Computed values

Task: estimate the r2SCAN+rVV10 result for CsAcGeS4 (P2_1/m, No. 11).
Answer: V_zz(Ge) -3.16 ×10²¹ V/m², Ge-site field-gradient asymmetry parameter 0.65, unsigned quadrupole coupling constant (QCC) of Ge 15.0 MHz and max. NQR freq. (Ge) 2.41 MHz

Q: What does r2SCAN give for Ba8Bi4O17 (I4mm, No. 107)?
A: The energy separation between the two highest valence bands is 0.95 eV.

Q: What does r2SCAN give for CrN (P63/mmc)?
A: The ratio of bulk modulus to shear modulus is 1.33, the longitudinal wave speed c_L is 9.25 km s⁻¹, the transverse elastic wave velocity v_t is 5.67 km s⁻¹, the v_m is 6.26 km s⁻¹, the Debye temperature (Θ_D) is 901 K and the minimum lattice thermal conductivity is 2.7 W/mK.

Task: estimate the PBE0 result for an indium–zirconium defect pair (In_Ga–Zr_Ga) in monoclinic gallium oxide.
Answer: E_bind (In_Ga (q = 0) + Zr_Ga (q = +1) ⇌ (In_Ga-Zr_Ga) (q = +1), positive if bound) 0.00 eV

Q: What does r2SCAN give for rock-salt dysprosium arsenide?
A: The room-temperature resistivity is 29.7 μΩ-cm.

Q: What does PBEsol give for Ti3Pt2CuO (Fd-3m, No. 227)?
A: The B_0 is 219 GPa.

Task: estimate the r2SCAN result for Ca12MgAg6 (Im-3, No. 204).
Answer: mean imaginary part of the interband dielectric function from 800 to 2500 nm 34

Task: estimate the r2SCAN result for Bi2ScO6 (P321, No. 150).
Answer: imaginary part of the interband dielectric function at 0.5 eV 6.7, imaginary part of the interband dielectric function at 0.75 eV 0.68, imaginary part of the interband dielectric function at 1 eV 0.16, imaginary part of the interband dielectric function at 1.25 eV 0.48, imaginary part of the interband dielectric function at 1.5 eV 1.1 and imaginary part of the interband dielectric function at 2 eV 3.1

Task: estimate the r2SCAN result for Sr3MgAl (Cmcm, No. 63).
Answer: DOS(E_F) 0.69 per eV per atom

Task: estimate the r2SCAN+rVV10 result for the (230) surface of Ag2CdTiS4 (Pmn21).
Answer: surface energy γ 0.44 J/m²

Q: What does r2SCAN+SOC give for p-type transport in calcium gallate (Ama2, No. 40)?
A: The Seebeck coefficient α for a doping density of 1e+18/cm³ at 600 K is 656 uV/K, the Seebeck coefficient α for a doping density of 1e+19/cm³ at 600 K is 458 uV/K, the Seebeck coefficient α for a doping density of 1e+20/cm³ at 600 K is 265 uV/K and the Seebeck coefficient α for a doping density of 1e+21/cm³ at 600 K is 103 uV/K.

Q: What does r2SCAN give for BaMg5Si3 (Cmcm, No. 63) (T/K = 300)?
A: The 50% thermal conductivity accumulation frequency at 100 nm grain size is 80 cm⁻¹ and the 90% thermal conductivity accumulation frequency at 100 nm grain size is 243 cm⁻¹.